Ta2NbAu2(001) (I4/mmm) by the study of adsorption in HSE06 (starting from r2SCAN's structures) → Ead of H using HSE06 -0.34 eV, E_ads of CH3 (HSE06) 1.00 eV, HSE06 adsorption energy difference E_ads(H) − E_ads(CH3) -1.35 eV
Pr3GaO6(110) (Cmc21) by the study of adsorption in HSE06 (starting from r2SCAN's structures) (remark: at this coverage) → Ead of H using HSE06 0.64 eV